Simulation summary

Q: What does DFT (r2SCAN) give for BaNa2O (I4/mmm)?
A: The crystallographic density D_x is 2.86 g/cc, the formation energy ΔE_cp relative to the most competing phases is 26 meV per atom, the atomisation energy per atom is 3.11 eV per atom and the density of states at the Fermi energy is 0.26 per eV per atom.

Task: estimate the DFT (r2SCAN) result for AlGaCdTe4 (I-4).
Answer: crystallographic density D_x 5.19 g/cc, formation energy ΔE_cp relative to the most competing phases 0 meV per atom and atomisation energy per atom 2.90 eV per atom